Simulation summary

* ZrNb4CrC6 in P2/m, neutral Zr-on-Nb antisite (site 2 of 2), 24-atom cell: r2SCAN (remark: not the ground state) density of states within about 0.4 eV of the Fermi level 0.308 states/eV per atom, spin polarisation near the Fermi level 11.58 %, net spin moment of the cell 4.634 μB, largest spin moment on one atom 2.381 μB
* Ba2P2TeO9 in #2, O vacancy defect, 2i site at (0.47, 0.7, 0.81), under the growth conditions most favorable for the defect: r2SCAN with HSE06 band edges (remark: further charges may be stable) formation energy with Fermi level in mid gap 2.45 eV
* InGeSe3 in P-31m: G₀W₀@r2SCAN (with r2SCAN's spin-orbit coupling added) computed least direct gap by G0W0 with spin-orbit coupling 1.87 eV, computed excess of the least direct gap over the band gap by G0W0 with spin-orbit coupling 0.30 eV
* Zn11IrHf in #12: r2SCAN colour CIELAB (L*) 79, colour CIELAB (a*) 3, colour CIELAB (b*) 3, colour CIELAB (C*) 4